Simulation summary

compound, space group, system, theory, energy of adsorption of NH3 at a metal or metalloid ion site [eV]
LuYO2(O2), "Cm, no. 8", (010)-oriented surface, r²SCAN, -1.33